Simulation summary

[r2SCAN] tetragonal YAuCu (space group I4mm, tetragonal): resistivity times mean free path, ρλ (in the basal plane) = 15.46 10⁻¹⁶ Ω m², resistivity times mean free path, ρλ (along c) = 15.18 10⁻¹⁶ Ω m²
[r2SCAN] Nb, (001) plane strained biaxially by +2%, remaining dimensions unchanged: resistivity times mean free path, ρλ (in the basal plane) = 4.157 10⁻¹⁶ Ω m², resistivity times mean free path, ρλ (along c) = 4.033 10⁻¹⁶ Ω m², energy relative to the unstrained cell = 16.65 meV/atom, mean in-plane stress, positive in tension = 6.862 GPa
[PBEsol] LiCuH (space group P4/mmm), on the lattice of LiPdH: resistivity times mean free path, ρλ (in the basal plane) = 8.457 10⁻¹⁶ Ω m², resistivity times mean free path, ρλ (along c) = 11.13 10⁻¹⁶ Ω m²
[r2SCAN] Ba2NiCuAs2 (space group P-6m2), on the lattice of Ba2NiAuAs2: resistivity times mean free path, ρλ (in the basal plane) = 18.23 10⁻¹⁶ Ω m²